Computed values

[DFT-HSE06] NiCoLa2O6 (R-3): net magnetic moment = 3.0 μB per formula unit
[r2SCAN+U] V2MgO3 (Immm): net magnetic moment = 0.00 μB per formula unit